- TaFe [R-3m, No. 166]: r²SCAN+DMFT at 600 K with a fixed double counting, paramagnetic energy gap from paramagnetic DMFT 0.0 eV, largest DMFT instantaneous local moment m_inst along the spin quantisation axis 1.92 μB, long-time local moment from DMFT 0.72 μB
- NaBaPdH3 [P6_3/mmc, No. 194], electrons: HSE06+SOC S (600 K, doping 1e+18 cm⁻³) -699 uV/K, S (600 K, doping 1e+19 cm⁻³) -501 uV/K, S (600 K, doping 1e+20 cm⁻³) -307 uV/K, S (600 K, doping 1e+21 cm⁻³) -137 uV/K
- Cr2ZrO8 [Pmn21]: r²SCAN distance between the nearest chromium and oxygen atoms 1.56 Å, distance between the nearest zirconium and oxygen atoms 2.06 Å
- Cd0.743Ge0.257Te [F-43m, No. 216], random alloy: r²SCAN+rVV10 (remark: The cell didn't keep the structure that is given, since its atoms moved up to 1.1 Å from their sites, so its values are those of a distorted form) alloy mixing energy E_mix -10.3 meV per atom, ΔH_mix/[x(1 − x)] -0.108 eV per shared site, calculated density 5.69 g cm⁻³, (V − V_Vegard)/V_Vegard -4.6 %